First-principles data

PET-OMAD-S (machine-learned potential) predicts that TiSi4TaC6 (space group P3m1, trigonal) has a frequency of the lowest Γ-point optical mode (negative values denote imaginary frequencies) of 55.95 cm⁻¹.
DFT-PBEsol predicts that BaFe2Sb2 (space group I4/mmm) (remark: not the ground state) has a frequency of the lowest Γ-point optical mode (negative values denote imaginary frequencies) of -49.94 cm⁻¹.
DFT-HSE06 gives TiCrNiAl (space group F-43m) (+2.4% uniaxial strain along [001]) a frequency of the lowest Γ-point optical mode (negative values denote imaginary frequencies) of 139.6 cm⁻¹.
EAM (force field) predicts that W2AgCuAl8 (space group P312) (remark: doubtful: it relaxed to a cell whose proportions differ from the given one's by over 8%) has a frequency of the lowest Γ-point optical mode (negative values denote imaginary frequencies) of 43.18 cm⁻¹.
DFT-PBEsol predicts that LaAlIn2O6 (space group R-3, rhombohedral) has a frequency of the lowest Γ-point optical mode (negative values denote imaginary frequencies) of 104.0 cm⁻¹, a relative permittivity εr (electronic contribution, averaged over directions) of 4.105 and an orientationally averaged refractive index in the long-wavelength limit of 2.026.
DFT-r2SCAN predicts that Ba2SrRuO6 (space group I4/m, tetragonal) (-1.5% biaxial strain in the (001) plane, other dimensions held) (remark: not the ground state) has a frequency of the lowest Γ-point optical mode (negative values denote imaginary frequencies) of 70.22 cm⁻¹.
DFT-r2SCAN predicts that V2CuRuNi2Ga2 (space group C222) has a frequency of the lowest Γ-point optical mode (negative values denote imaginary frequencies) of 77.20 cm⁻¹.
DFT-r2SCAN predicts that MgScTa (space group I4mm, tetragonal) has a frequency of the lowest Γ-point optical mode (negative values denote imaginary frequencies) of 145.2 cm⁻¹, a phonon-limited in-plane resistivity ρab at 300 K of 46.78 uOhm cm, an e-ph resistivity at 300 K (I ∥ c) of 90.32 uOhm cm, an e-ph coupling constant of 0.513 and an electron mean free path λ (300 K) of 10.47 nm.
DFT-PBEsol predicts that ZnNiP (space group F-43m, cubic) has a frequency of the lowest Γ-point optical mode (negative values denote imaginary frequencies) of 155.2 cm⁻¹, an e-ph coupling constant of 0.451 and an electron mean free path λ (300 K) of 5.367 nm.
DFT-HSE06 predicts that chalcopyrite cadmium germanium phosphide (space group I-42d, tetragonal) has a frequency of the lowest Γ-point optical mode (negative values denote imaginary frequencies) of 66.90 cm⁻¹.
BEEF-vdW predicts that Y2ScInN4 (space group P4/mmm, tetragonal) (-1% biaxial strain in the (001) plane) has a frequency of the lowest Γ-point optical mode (negative values denote imaginary frequencies) of -198.4 cm⁻¹.
EAM (force field) predicts that Ta5Pd2 (space group I4/mmm, tetragonal) (+1.6% biaxial strain in the (001) plane) has a frequency of the lowest Γ-point optical mode (negative values denote imaginary frequencies) of 60.32 cm⁻¹.
DFT-r2SCAN gives barium hexafluorostannate (space group Fm-3m, cubic) (-0.8% biaxial strain in the (001) plane) a frequency of the lowest Γ-point optical mode (negative values denote imaginary frequencies) of -41.14 cm⁻¹, a relative permittivity εr (electronic contribution, averaged over directions) of 1.800, an orientationally averaged refractive index in the long-wavelength limit of 1.341 and a linear birefringence (e-ray index minus o-ray index) of -0.002.
DFT-r2SCAN gives HfNbSi2C4 (space group P3m1, trigonal) (-2.25% biaxial strain in the (0001) plane, other dimensions held) a frequency of the lowest Γ-point optical mode (negative values denote imaginary frequencies) of 35.45 cm⁻¹.
MACE-MPA-0 (machine-learned potential) predicts that Sr2PtAl (space group R3m, rhombohedral) (+1% uniaxial strain along [11-20]) has a frequency of the lowest Γ-point optical mode (negative values denote imaginary frequencies) of 73.84 cm⁻¹.
PET-OMat-S+D3(BJ) (machine-learned potential) gives Na2AgCl3 (space group Immm) a frequency of the lowest Γ-point optical mode (negative values denote imaginary frequencies) of 57.17 cm⁻¹.